Simulation summary

* ZrLi2TeO6 (R3): r2SCAN nearest neighbours (Te–O) 1.91 Å, nearest neighbours (Li–O) 1.99 Å, nearest neighbours (Zr–O) 2.05 Å
* HfSc2Cs2Te6 (C2/m): r²SCAN+rVV10 field gradient Vzz (Cs) -10.3 ×10²¹ V/m², field gradient's asymmetry (Cs) 0.04, quadrupole coupling size (Cs) 0.850 MHz, highest NQR line (Cs) 0.182 MHz, field gradient Vzz (Sc) -0.66 ×10²¹ V/m², field gradient's asymmetry (Sc) 0.08
* SiSeS (P2_1/c): r²SCAN+rVV10 (remark: without LO-TO splitting) top optical phonon 589 cm-1
* RbBS2 (R-3c): r²SCAN+rVV10 electron density of states mass 7.5 m_e, effective density of conduction states at 300 K 5.1e+20 per cm³, distance to the next conduction band 0.00 eV, hole mass 1.7 m_e, hole density of states mass 1.8 m_e, effective density of valence states at 300 K 6.3e+19 per cm³
* VTaAg6S8 (P-4m2), hole carriers: HSE06 with spin–orbit coupling highest power factor over relaxation time (300 K) 17 ×10¹⁰ W/(m K² s), highest power factor over relaxation time (600 K) 40 ×10¹⁰ W/(m K² s), highest power factor over relaxation time (900 K) 54 ×10¹⁰ W/(m K² s)
* WCuO4 (P-1): r2SCAN volume 14.2 Å³/atom
* Au2Mg9Sr (I4_1/amd): r2SCAN states at Fermi level with spin-orbit coupling 0.46 per eV per atom
* NpFeCd2O6 (P-1), 237Np nuclear gamma resonance (NGR) spectrum: r2SCAN isomer shift against NpAl2 (Np) -57 mm/s
* Pt2Si (P-62m): r2SCAN lowest optical phonon at the zone centre (negative if imaginary) -44.97 cm⁻¹
* SiS (Cmc2_1), hole carriers: r²SCAN with spin–orbit coupling (remark: The undoped crystal's own electrons and holes change the coefficient by 10 μV/K or more up to 10¹⁹ per cm³ at 600 K and up to 10¹⁹ at 900 K, and the second set's often at heavier doping and lower temperature too. Those values, of which some even have their sign reversed, hang on the gap, and on giving electrons and holes the same relaxation time. r2SCAN usually makes a gap too narrow. HSE06 gives these bands a gap of 0.83 eV) Seebeck coefficient at 300 K (doping 1e+18 per cm³) 469 μV/K, Seebeck coefficient at 300 K (doping 1e+19 per cm³) 274 μV/K, Seebeck coefficient at 300 K (doping 1e+20 per cm³) 102 μV/K, Seebeck coefficient at 300 K (doping 1e+21 per cm³) 25 μV/K
* HfTa2CrC4 (C2/m): PBEsol density of states within about 0.2 eV of the Fermi level 0.311 states/eV per atom, spin polarisation near the Fermi level 2.15 %, largest spin moment on one atom 1.826 μB
* MgSnO3 (R3c), neutral Mg vacancy, Mg-rich: r2SCAN unrelaxed formation energy 10.46 eV, change of net moment 2 μB
* Pt2CoNb (P4/mmm): r2SCAN interband ε2 (0.5 eV) 45, interband ε2 (0.75 eV) 48, interband ε2 (1 eV) 32, interband ε2 (1.25 eV) 37, interband ε2 (1.5 eV) 44, interband ε2 (2 eV) 34
* PbSn2Ca3Se6 (C2/m): LDA (remark: doubtful: the gap is so narrow that the bands may be crossed or inverted) calculated band gap 0.03 eV
* Pb0.622Ge0.378Se (Fm-3m), random alloy: r²SCAN+rVV10 (remark: The cell didn't keep the structure that is given, since the atoms of one kind of site moved 0.12 Å together, so its values are those of a distorted form) energy of formation -0.46 eV/atom
* double perovskite YSr2SbO6, Zr_{Y}: r²SCAN with HSE06 band edges (remark: further charges may be stable) unpaired electrons (charge +1) 0.00, unpaired electrons (charge 0) 1
* α-PbO, Li_{Pb}, in the growth that favours it most: r²SCAN+rVV10 with HSE06 band edges (remark: further charges may be stable) formation energy with Fermi level in mid gap 0.50 eV
* V2Mg3O8 (R-3m): r2SCAN thermal expansion at 300 K (a) 12.4 ppm/K, thermal expansion at 300 K (b) 12.4 ppm/K, thermal expansion at 300 K (c) 1.7 ppm/K
* AmSc2Ba3O9 (P-3m1): r2SCAN electrons per atom (filled shells, Ba 5p) 5.9, band centre from the valence band top (filled shells, Ba 5p) -11.01 eV, electrons per atom (filled shells, Sc 3d) 1.3, band centre from the valence band top (filled shells, Sc 3d) -2.43 eV, electrons per atom (filled shells, Am 6d) 1.7, band centre from the valence band top (filled shells, Am 6d) -3.48 eV
* Fe3Co4 (R-3m): r2SCAN elastic constant (C11) 381 GPa, elastic constant (C12) 123 GPa, elastic constant (C13) 98.0 GPa, elastic constant (C33) 403 GPa, elastic constant (C44) 104 GPa, elastic constant (C14) 33.8 GPa
* W4Zn3CuO16 (P2): r²SCAN+U mean Bader charge (Cu) 1.37 e, mean Bader charge (Zn) 1.46 e, mean Bader charge (W) 3.18 e, mean Bader charge (O) -1.15 e
* In2Pd2HfScLi2 (P-4m2): r2SCAN width of hyperbolic range 0.00 eV, mean interband ε2 from 800 to 2500 nm 4.0
* Ba(BrO3)2·H2O (C2/c): r2SCAN (remark: without LO-TO splitting) top optical phonon 3654 cm-1
* ordered Ba0.5Ca0.5Al4 (P4/mmm), (101) face: r2SCAN surface energy 0.87 J/m2